HgZn2Te3 (No. 9) by G0W0@r2SCAN (with r2SCAN's spin-orbit coupling added) => calculated least direct gap by G0W0 with spin-orbit coupling 1.30 eV, calculated excess of the least direct gap over the band gap by G0W0 with spin-orbit coupling 0.00 eV